Computed values

ScAlCO [R-3m]; DFT-r2SCAN; density ρ 3.58 g/cm³; signed distance to the hull of all other phases (positive above) 15 meV atom⁻¹; cohesive energy of the solid 6.43 eV atom⁻¹
tetragonal copper oxide Cu$_{4}$O$_{3}$ [No. 141]; r²SCAN+rVV10; density ρ 6.13 g/cm³; signed distance to the hull of all other phases (positive above) 26 meV atom⁻¹; cohesive energy of the solid 4.24 eV atom⁻¹; vs observed: density = 6.04 g/cm³ (paramelaconite, tetragonal)
rhombohedral thallium barium tungsten oxide Tl$_{2}$BaW$_{2}$O$_{8}$ [No. 166]; DFT-r2SCAN; density ρ 7.30 g/cm³; signed distance to the hull of all other phases (positive above) 18 meV atom⁻¹; cohesive energy of the solid 5.71 eV atom⁻¹
Th2ReTc2Al [Cmcm]; DFT-r2SCAN; density ρ 12.34 g/cm³; signed distance to the hull of all other phases (positive above) 32 meV atom⁻¹; cohesive energy of the solid 6.19 eV atom⁻¹; DOS(E$_{F}$) 0.90 per eV per atom
monoclinic Cs$_{2}$GeSe$_{3}$ [No. 12]; r²SCAN+rVV10; density ρ 4.31 g/cm³; signed distance to the hull of all other phases (positive above) -33 meV atom⁻¹; cohesive energy of the solid 3.36 eV atom⁻¹; vs observed: Cs2GeSe3 (monoclinic): density = 4.232 g/cm³ (single crystal, calculated from X-ray cell)
tetragonal magnesium zinc telluride MgZn$_{3}$Te$_{4}$ [No. 115]; DFT-r2SCAN; density ρ 5.09 g/cm³; signed distance to the hull of all other phases (positive above) 12 meV atom⁻¹; cohesive energy of the solid 2.58 eV atom⁻¹
cubic titanium oxide TiO$_{2}$ [No. 229]; DFT-PBE; density ρ 1.52 g/cm³; cohesive energy of the solid 6.86 eV atom⁻¹; vs observed: TiO2 (phase not stated): cohesive energy = 6.45 eV per atom (heats of formation); TiO2 (α): density = 4.14 g/cm³
Pt5Cu4Sb [C2/m]; DFT-r2SCAN; density ρ 15.45 g/cm³; cohesive energy of the solid 4.77 eV atom⁻¹; DOS(E$_{F}$) 0.359 per eV per atom
rhombohedral Ca$_{2}$ISb [No. 166]; r²SCAN+rVV10; density ρ 3.98 g/cm³; signed distance to the hull of all other phases (positive above) 14 meV atom⁻¹; cohesive energy of the solid 3.64 eV atom⁻¹
hexagonal Lu-Ir compound LuIr$_{2}$ [No. 194]; DFT-PBE; density ρ 17.58 g/cm³; signed distance to the hull of all other phases (positive above) -136 meV atom⁻¹; cohesive energy of the solid 7.09 eV atom⁻¹; DOS(E$_{F}$) 0.34 per eV per atom
monoclinic barium lead bismuth oxide Ba$_{4}$PbBiO$_{8}$ [No. 10]; DFT-r2SCAN; density ρ 7.13 g/cm³; signed distance to the hull of all other phases (positive above) 72 meV atom⁻¹; cohesive energy of the solid 4.72 eV atom⁻¹; DOS(E$_{F}$) 0.14 per eV per atom
monoclinic B$_{2}$N$_{2}$Na [No. 4]; r²SCAN+rVV10; density ρ 1.42 g/cm³; cohesive energy of the solid 5.71 eV atom⁻¹; DOS(E$_{F}$) 0.101 per eV per atom
trigonal As$_{2}$CoO$_{6}$ [No. 162]; DFT-r2SCAN; density ρ 5.70 g/cm³; signed distance to the hull of all other phases (positive above) -38 meV atom⁻¹; cohesive energy of the solid 4.37 eV atom⁻¹
trigonal cesium silver chloride Cs$_{4}$Ag$_{3}$Cl$_{3}$ [No. 150], spin-restricted; vdW-DF3-opt2; density ρ 4.24 g/cm³; DOS(E$_{F}$) 0.154 per eV per atom
rhombohedral calcium mercury telluride Ca$_{3}$Hg$_{4}$Te [No. 166]; DFT-r2SCAN; density ρ 7.87 g/cm³; signed distance to the hull of all other phases (positive above) 49 meV atom⁻¹; cohesive energy of the solid 2.12 eV atom⁻¹; DOS(E$_{F}$) 0.31 per eV per atom
cubic cesium sodium europium bromide Cs$_{2}$NaEuBr$_{6}$ [No. 225]; DFT-PBE; density ρ 3.91 g/cm³; signed distance to the hull of all other phases (positive above) -1 meV atom⁻¹; cohesive energy of the solid 3.00 eV atom⁻¹; DOS(E$_{F}$) 1.08 per eV per atom